DFT results

| Compound | Symmetry | Theory | Remark | Net moment [μB per formula unit] |
|---|---|---|---|---|
| Ba2W2N5 | P21/c | HSE06+D3 | - | 0.00 |
| BaZn$_{5}$ | P6/mmm | r2SCAN meta-GGA | - | 0.00 |
| HgW$_{7}$F$_{48}$ | Pm | r²SCAN+rVV10 | - | 0.00 |
| Tl$_{2}$HgGeS$_{4}$ | I$\bar{4}$2m | r²SCAN+rVV10 | - | 0.00 |
| SrNI | C2/m | vdW-DF-cx | - | 0.00 |
| Hf$_{3}$MnO | Pm$\bar{3}$m | DFT (PBEsol) | another spin order may be lower | 2.41 |
| MgMn$_{4}$N$_{5}$ | R$\bar{3}$m | r2SCAN meta-GGA | - | 0.00 |
| Rh$_{2}$VSn | I4/mmm | vdW-DF2 | - | 1.46 |
| BaPd$_{2}$O$_{4}$ | I4$_{1}$/a | r2SCAN meta-GGA | - | 1.99 |
| PtAuF$_{6}$ | C2/m | r2SCAN meta-GGA | the magnetic order is undecided | 0.00 |
| Ba$_{5}$(BO$_{3}$)$_{3}$I | C222$_{1}$ | PBE0 | - | 0.00 |
| CH$_{2}$N$_{2}$ | Fdd2 | DFT (PBEsol) | - | 0.00 |